Calculated properties

Q: What does HSE06 with spin–orbit coupling give for p-type transport in Bi2O4Zn [C2/m, #12]?
A: The Seebeck coefficient at 600 K and a carrier concentration of 1e+18 cm⁻³ is 615 μV K⁻¹, the Seebeck coefficient at 600 K and a carrier concentration of 1e+19 cm⁻³ is 418 μV K⁻¹, the Seebeck coefficient at 600 K and a carrier concentration of 1e+20 cm⁻³ is 232 μV K⁻¹ and the Seebeck coefficient at 600 K and a carrier concentration of 1e+21 cm⁻³ is 112 μV K⁻¹.

Task: estimate the r2SCAN with spin–orbit coupling result for p-type transport in SSc2Si [R-3m, #166] (remark: The undoped crystal's own electrons and holes change the coefficient by 10 μV/K or more up to 10²¹ per cm³ at 300 K, up to 10²¹ at 600 K and up to 10²¹ at 900 K, and the second set's often at heavier doping and lower temperature too. Those values, of which some even have their sign reversed, hang on the overlap, and on giving electrons and holes the same relaxation time. r2SCAN can close a real gap. HSE06 gives these bands no gap).
Answer: Seebeck coefficient at 600 K and a carrier concentration of 1e+18 cm⁻³ -11 μV K⁻¹, Seebeck coefficient at 600 K and a carrier concentration of 1e+19 cm⁻³ -11 μV K⁻¹, Seebeck coefficient at 600 K and a carrier concentration of 1e+20 cm⁻³ -11 μV K⁻¹ and Seebeck coefficient at 600 K and a carrier concentration of 1e+21 cm⁻³ -9 μV K⁻¹

Q: What does HSE06 with spin–orbit coupling give for electrons in Mg2SnSiAs4 [I-4]?
A: The Seebeck coefficient at 600 K and a carrier concentration of 1e+18 cm⁻³ is -479 μV K⁻¹, the Seebeck coefficient at 600 K and a carrier concentration of 1e+19 cm⁻³ is -303 μV K⁻¹, the Seebeck coefficient at 600 K and a carrier concentration of 1e+20 cm⁻³ is -186 μV K⁻¹ and the Seebeck coefficient at 600 K and a carrier concentration of 1e+21 cm⁻³ is -90 μV K⁻¹.

Q: What does HSE06 with spin–orbit coupling give for conduction electrons in GeSnTe2 [Pm, #6]?
A: The Seebeck coefficient at 600 K and a carrier concentration of 1e+19 cm⁻³ is -216 μV K⁻¹, the Seebeck coefficient at 600 K and a carrier concentration of 1e+20 cm⁻³ is -139 μV K⁻¹ and the Seebeck coefficient at 600 K and a carrier concentration of 1e+21 cm⁻³ is -91 μV K⁻¹.

Task: estimate the hybrid DFT (HSE06) result for electrons in PrAgSn [P63mc].
Answer: Seebeck coefficient at 600 K and a carrier concentration of 1e+18 cm⁻³ -25 μV K⁻¹, Seebeck coefficient at 600 K and a carrier concentration of 1e+19 cm⁻³ -25 μV K⁻¹, Seebeck coefficient at 600 K and a carrier concentration of 1e+20 cm⁻³ -28 μV K⁻¹ and Seebeck coefficient at 600 K and a carrier concentration of 1e+21 cm⁻³ -35 μV K⁻¹

Task: estimate the HSE06 with spin–orbit coupling result for conduction electrons in BiO5SrV [P-1, #2].
Answer: Seebeck coefficient at 600 K and a carrier concentration of 1e+18 cm⁻³ -739 μV K⁻¹, Seebeck coefficient at 600 K and a carrier concentration of 1e+19 cm⁻³ -540 μV K⁻¹, Seebeck coefficient at 600 K and a carrier concentration of 1e+20 cm⁻³ -342 μV K⁻¹ and Seebeck coefficient at 600 K and a carrier concentration of 1e+21 cm⁻³ -147 μV K⁻¹

Q: What does r2SCAN with spin–orbit coupling give for conduction electrons in BaBi2O4 [R-3m, #166]?
A: The Seebeck coefficient at 600 K and a carrier concentration of 1e+18 cm⁻³ is -778 μV K⁻¹, the Seebeck coefficient at 600 K and a carrier concentration of 1e+19 cm⁻³ is -580 μV K⁻¹, the Seebeck coefficient at 600 K and a carrier concentration of 1e+20 cm⁻³ is -382 μV K⁻¹ and the Seebeck coefficient at 600 K and a carrier concentration of 1e+21 cm⁻³ is -184 μV K⁻¹.

Q: What does HSE06 with spin–orbit coupling give for conduction electrons in BaCaCr2O8 [P-3m1, #164]?
A: The Seebeck coefficient at 600 K and a carrier concentration of 1e+18 cm⁻³ is -825 μV K⁻¹, the Seebeck coefficient at 600 K and a carrier concentration of 1e+19 cm⁻³ is -627 μV K⁻¹, the Seebeck coefficient at 600 K and a carrier concentration of 1e+20 cm⁻³ is -428 μV K⁻¹ and the Seebeck coefficient at 600 K and a carrier concentration of 1e+21 cm⁻³ is -231 μV K⁻¹.

Task: estimate the r2SCAN with spin–orbit coupling result for holes in Ge5Te4S [Imm2] (remark: The undoped crystal's own electrons and holes change the coefficient by 10 μV/K or more up to 10¹⁹ per cm³ at 600 K and up to 10¹⁹ at 900 K, and the second set's often at heavier doping and lower temperature too. Those values hang on the gap, and on giving electrons and holes the same relaxation time. r2SCAN usually makes a gap too narrow. HSE06 gives these bands a gap of 0.47 eV).
Answer: Seebeck coefficient at 600 K and a carrier concentration of 1e+18 cm⁻³ 212 μV K⁻¹, Seebeck coefficient at 600 K and a carrier concentration of 1e+19 cm⁻³ 279 μV K⁻¹, Seebeck coefficient at 600 K and a carrier concentration of 1e+20 cm⁻³ 164 μV K⁻¹ and Seebeck coefficient at 600 K and a carrier concentration of 1e+21 cm⁻³ 71 μV K⁻¹

Q: What does HSE06 with spin–orbit coupling give for electrons in SiSeS [C2/m]?
A: The Seebeck coefficient at 600 K and a carrier concentration of 1e+18 cm⁻³ is -612 μV K⁻¹, the Seebeck coefficient at 600 K and a carrier concentration of 1e+19 cm⁻³ is -414 μV K⁻¹, the Seebeck coefficient at 600 K and a carrier concentration of 1e+20 cm⁻³ is -222 μV K⁻¹ and the Seebeck coefficient at 600 K and a carrier concentration of 1e+21 cm⁻³ is -77 μV K⁻¹.

Task: estimate the HSE06 with spin–orbit coupling result for conduction electrons in Ag2AlBS4 [I-4, #82].
Answer: Seebeck coefficient at 600 K and a carrier concentration of 1e+18 cm⁻³ -443 μV K⁻¹, Seebeck coefficient at 600 K and a carrier concentration of 1e+19 cm⁻³ -256 μV K⁻¹ and Seebeck coefficient at 600 K and a carrier concentration of 1e+20 cm⁻³ -121 μV K⁻¹

Task: estimate the HSE06 with spin–orbit coupling result for conduction electrons in AsCaFZn [P4/nmm, #129].
Answer: Seebeck coefficient at 600 K and a carrier concentration of 1e+18 cm⁻³ -533 μV K⁻¹, Seebeck coefficient at 600 K and a carrier concentration of 1e+19 cm⁻³ -342 μV K⁻¹, Seebeck coefficient at 600 K and a carrier concentration of 1e+20 cm⁻³ -184 μV K⁻¹ and Seebeck coefficient at 600 K and a carrier concentration of 1e+21 cm⁻³ -62 μV K⁻¹

Q: What does r2SCAN with spin–orbit coupling give for conduction electrons in BF3S2 [C2/c, #15]?
A: The Seebeck coefficient at 600 K and a carrier concentration of 1e+18 cm⁻³ is -761 μV K⁻¹, the Seebeck coefficient at 600 K and a carrier concentration of 1e+19 cm⁻³ is -562 μV K⁻¹, the Seebeck coefficient at 600 K and a carrier concentration of 1e+20 cm⁻³ is -364 μV K⁻¹ and the Seebeck coefficient at 600 K and a carrier concentration of 1e+21 cm⁻³ is -171 μV K⁻¹.

Q: What does r2SCAN with spin–orbit coupling give for p-type transport in AgNbO3 [Pm-3m, #221]?
A: The Seebeck coefficient at 600 K and a carrier concentration of 1e+18 cm⁻³ is 850 μV K⁻¹, the Seebeck coefficient at 600 K and a carrier concentration of 1e+19 cm⁻³ is 652 μV K⁻¹, the Seebeck coefficient at 600 K and a carrier concentration of 1e+20 cm⁻³ is 455 μV K⁻¹ and the Seebeck coefficient at 600 K and a carrier concentration of 1e+21 cm⁻³ is 270 μV K⁻¹.

Q: What does HSE06 with spin–orbit coupling give for conduction electrons in CaF4Pd [I4/mcm, #140]?
A: The Seebeck coefficient at 600 K and a carrier concentration of 1e+18 cm⁻³ is -755 μV K⁻¹, the Seebeck coefficient at 600 K and a carrier concentration of 1e+19 cm⁻³ is -557 μV K⁻¹, the Seebeck coefficient at 600 K and a carrier concentration of 1e+20 cm⁻³ is -360 μV K⁻¹ and the Seebeck coefficient at 600 K and a carrier concentration of 1e+21 cm⁻³ is -174 μV K⁻¹.

Q: What does r2SCAN with spin–orbit coupling give for p-type transport in Ba2N8Si5 [Pmn21, #31]?
A: The Seebeck coefficient at 600 K and a carrier concentration of 1e+18 cm⁻³ is 744 μV K⁻¹, the Seebeck coefficient at 600 K and a carrier concentration of 1e+19 cm⁻³ is 545 μV K⁻¹, the Seebeck coefficient at 600 K and a carrier concentration of 1e+20 cm⁻³ is 346 μV K⁻¹ and the Seebeck coefficient at 600 K and a carrier concentration of 1e+21 cm⁻³ is 144 μV K⁻¹.

Q: What does HSE06 with spin–orbit coupling give for holes in AgI [F-43m]?
A: The Seebeck coefficient at 600 K and a carrier concentration of 1e+18 cm⁻³ is 597 μV K⁻¹, the Seebeck coefficient at 600 K and a carrier concentration of 1e+19 cm⁻³ is 400 μV K⁻¹, the Seebeck coefficient at 600 K and a carrier concentration of 1e+20 cm⁻³ is 210 μV K⁻¹ and the Seebeck coefficient at 600 K and a carrier concentration of 1e+21 cm⁻³ is 72 μV K⁻¹.

Task: estimate the HSE06 with spin–orbit coupling result for holes in Ta2PdSe6 [C2/m].
Answer: Seebeck coefficient at 600 K and a carrier concentration of 1e+18 cm⁻³ -12 μV K⁻¹, Seebeck coefficient at 600 K and a carrier concentration of 1e+19 cm⁻³ -11 μV K⁻¹, Seebeck coefficient at 600 K and a carrier concentration of 1e+20 cm⁻³ -7 μV K⁻¹ and Seebeck coefficient at 600 K and a carrier concentration of 1e+21 cm⁻³ 5 μV K⁻¹

Q: What does HSE06 with spin–orbit coupling give for conduction electrons in Li4O5U [I4/m, #87] (remark: The electrons are so heavy that they may hop rather than move in bands, which the calculation assumes)?
A: The Seebeck coefficient at 600 K and a carrier concentration of 1e+18 cm⁻³ is -858 μV K⁻¹, the Seebeck coefficient at 600 K and a carrier concentration of 1e+19 cm⁻³ is -660 μV K⁻¹, the Seebeck coefficient at 600 K and a carrier concentration of 1e+20 cm⁻³ is -461 μV K⁻¹ and the Seebeck coefficient at 600 K and a carrier concentration of 1e+21 cm⁻³ is -260 μV K⁻¹.

Q: What does HSE06 with spin–orbit coupling give for p-type transport in half-Heusler PdSbY?
A: The Seebeck coefficient at 600 K and a carrier concentration of 1e+18 cm⁻³ is 139 μV K⁻¹, the Seebeck coefficient at 600 K and a carrier concentration of 1e+19 cm⁻³ is 238 μV K⁻¹ and the Seebeck coefficient at 600 K and a carrier concentration of 1e+20 cm⁻³ is 104 μV K⁻¹.

Task: estimate the HSE06 with spin–orbit coupling result for conduction electrons in 1T-HfTe2 [P-3m1, #164].
Answer: Seebeck coefficient at 600 K and a carrier concentration of 1e+18 cm⁻³ -36 μV K⁻¹, Seebeck coefficient at 600 K and a carrier concentration of 1e+19 cm⁻³ -37 μV K⁻¹, Seebeck coefficient at 600 K and a carrier concentration of 1e+20 cm⁻³ -45 μV K⁻¹ and Seebeck coefficient at 600 K and a carrier concentration of 1e+21 cm⁻³ -63 μV K⁻¹

Q: What does HSE06 with spin–orbit coupling give for conduction electrons in AlIn3Sb4 [P-43m, #215]?
A: The Seebeck coefficient at 600 K and a carrier concentration of 1e+18 cm⁻³ is -210 μV K⁻¹, the Seebeck coefficient at 600 K and a carrier concentration of 1e+19 cm⁻³ is -109 μV K⁻¹ and the Seebeck coefficient at 600 K and a carrier concentration of 1e+20 cm⁻³ is -111 μV K⁻¹.

Q: What does r2SCAN with spin–orbit coupling give for conduction electrons in Mg2N4NbSc [P2/m, #10] (remark: The undoped crystal's own electrons and holes change the coefficient by 10 μV/K or more up to 10¹⁸ per cm³ at 600 K and up to 10¹⁹ at 900 K, and the second set's often at heavier doping and lower temperature too. Those values hang on the gap, and on giving electrons and holes the same relaxation time. r2SCAN usually makes a gap too narrow. HSE06 gives these bands a gap of 1.08 eV)?
A: The Seebeck coefficient at 600 K and a carrier concentration of 1e+18 cm⁻³ is -435 μV K⁻¹, the Seebeck coefficient at 600 K and a carrier concentration of 1e+19 cm⁻³ is -290 μV K⁻¹ and the Seebeck coefficient at 600 K and a carrier concentration of 1e+20 cm⁻³ is -129 μV K⁻¹.

Task: estimate the HSE06 with spin–orbit coupling result for conduction electrons in N3Sr2V [C2/c, #15].
Answer: Seebeck coefficient at 600 K and a carrier concentration of 1e+18 cm⁻³ -605 μV K⁻¹, Seebeck coefficient at 600 K and a carrier concentration of 1e+19 cm⁻³ -408 μV K⁻¹, Seebeck coefficient at 600 K and a carrier concentration of 1e+20 cm⁻³ -219 μV K⁻¹ and Seebeck coefficient at 600 K and a carrier concentration of 1e+21 cm⁻³ -74 μV K⁻¹